Computed values

Calculations on triclinic SiAs₂Se₅ (space group P-1, no. 2) with r2SCAN+rVV10 yield a volume of the unit cell (64 atoms) of 1735 Å³ and a volume per atom of 27.11 Å³.

Calculations on pyrite IrS₂ with r²SCAN yield a volume of the conventional unit cell (12 atoms) of 186.8 Å³ and a volume per atom of 15.57 Å³.

With MACE-MPA-0+D3(BJ) (machine-learned potential), we obtain for monoclinic AgLiCdO₂ (space group C2/m, no. 12) a volume of the unit cell (20 atoms) of 261.8 Å³ and a volume per atom of 13.09 Å³.

With r2SCAN+rVV10, we obtain for Ba3BiBO3 (space group P63/mmc) a cell volume V (16 atoms) of 397.9 Å³.

Calculations on monoclinic MgFeMo₂O₈ (space group C2/m, no. 12) with r2SCAN+U yield a unit-cell volume of 652.8 Å³ and a number of atoms in the cell of 48.

With WC, we obtain for ZnAlSbSe (space group R3m) a volume of the unit cell (hexagonal axes, 12 atoms) of 318.7 Å³.

With HSE06, we obtain for trigonal Ca₂(CN₂)F₂ (space group P-3m1, no. 164) a conventional cell volume of 99.96 Å³ and a number of atoms in the cell of 7.

Calculations on LaAuZn2Si (space group Imm2) with r²SCAN yield a cell volume V (Z = 2) of 193.7 Å³ and a volume per atom of 19.37 Å³.

Calculations on tetragonal MnB (space group I4₁/amd, no. 141) with MACE-MPA-0 (machine-learned potential) yield a cell volume of 125.1 Å³ and a number of atoms in the cell of 16.

With PET-OMat-S (machine-learned potential), we obtain for HgCdSe2 (space group Pmc21) a volume of the conventional unit cell of 243.1 Å³ and a number of formula units Z of 2.

With r2SCAN+rVV10, we obtain for Ti2PdFeZn2In2 (space group P-4m2) (remark: doubtful) a volume of the unit cell (8 atoms) of 126.2 Å³.

Calculations on t-PtBi₂ with PET-MAD-S 1.6 (machine-learned potential) yield a conventional cell volume of 239.1 Å³ and a number of formula units Z of 3.

With HISS, we obtain for hexagonal MnIn (space group P6/mmm, no. 191) a unit cell volume of 140.3 Å³ and a number of atoms in the cell of 6.

Calculations on Cu3O (space group P-31m) with HSEsol yield a volume of the conventional unit cell of 84.69 Å³, a number of atoms in the cell of 8 and a volume per atom of 10.59 Å³.

Calculations on rhombohedral La₅As₄Bi (space group R-3m, no. 166) with SevenNet-l3i5 (machine-learned potential) yield a unit cell volume (hexagonal axes, Z = 3) of 930.9 Å³.

Calculations on tetragonal Cs₂CuSbBr₆ (space group P4/mmm, no. 123) with PBEsol yield a unit-cell volume of 322.7 Å³ and a number of formula units Z of 1.

Calculations on monoclinic Mg₆S₅Se (space group C2/m, no. 12) with PET-MAD-S 1.6 (machine-learned potential) yield a cell volume V (Z = 2) of 434.8 Å³.

Calculations on tetragonal Cs₂NaBiBr₆ (space group I4/m, no. 87) with r2SCAN+rVV10 yield a unit cell volume of 724.6 Å³, a number of atoms in the cell of 20 and a volume per atom of 36.23 Å³.

With SevenNet-0 (machine-learned potential), we obtain for orthorhombic CsRbAu₂F₈ (space group Imm2, no. 44) a unit cell volume (24 atoms) of 473.4 Å³.

Calculations on orthorhombic Ta₂O₅ (space group Cmmm, no. 65) with PBE yield a unit cell volume of 197.4 Å³ and a number of atoms in the cell of 14.

Calculations on Ti4C3 (space group R3m) with PBEsol yield a conventional cell volume (hexagonal axes, 21 atoms) of 237.4 Å³ and a volume per atom of 11.30 Å³.

With PET-OMAD-S (machine-learned potential), we obtain for orthorhombic Sn₂SbSe₄ (space group Fdd2, no. 43) a cell volume of 1553 Å³ and a number of atoms in the cell of 56.

Calculations on orthorhombic Cs₂Na₂TiTe₄ (space group C222, no. 21) with LDA yield a volume of the unit cell (Z = 2) of 685.7 Å³.

With SevenNet-l3i5 (machine-learned potential), we obtain for orthorhombic LiAuCl₂ (space group Amm2, no. 38) (remark: doubtful: it relaxed to a cell whose proportions differ from the given one's by over 8%) a unit cell volume (8 atoms) of 196.4 Å³ and a volume per atom of 24.55 Å³.

With r²SCAN, we obtain for rhombohedral Na₃LiFe₄O₁₂ (space group R3, no. 146) a unit-cell volume (hexagonal axes, 60 atoms) of 633.0 Å³.

Calculations on wurtzite SiC with PBEsol yield a volume of the unit cell of 41.97 Å³ and a number of atoms in the cell of 4.

Calculations on Cr5F14 (space group P4/m) with PBE yield a unit cell volume (Z = 1) of 282.0 Å³.

With r2SCAN+rVV10, we obtain for orthorhombic Fr₂AgVSe₄ (space group Fddd, no. 70) a unit cell volume (64 atoms) of 2205 Å³.

With HSE12s, we obtain for VMo5N3 (space group P3m1) a cell volume V (Z = 1) of 102.4 Å³.

Calculations on trigonal La₂Pd₂ZnCd (space group P-3m1, no. 164) with r²SCAN yield a unit cell volume of 282.8 Å³ and a number of formula units Z of 2.

With HSE06, we obtain for RbBaAlF6 (space group F-43m) a unit-cell volume of 559.8 Å³, a number of atoms in the cell of 36 and a volume per atom of 15.55 Å³.

Calculations on ZnB4In (space group Pmmm) with PBEsol yield a unit-cell volume (6 atoms) of 59.91 Å³.